Crystal & Space group & Theory & Remark & Result \\
\hline
amorphous Ti49Ta31Al20 oxide & - & r²SCAN+rVV10 & a learned potential made the glass & density (d) 5.318 g/cm^3; Young's modulus E 111.413 GPa; average number of nearest neighbors per cation 5.444; mean bond length 1.927 angstrom; ΔE_form -3.175 eV atom⁻¹ \\
Sc3AsO6 & P21/c & r²SCAN+rVV10 & - & theoretical density 4.10 g/cm^3; cohesive energy per atom 6.45 eV atom⁻¹ \\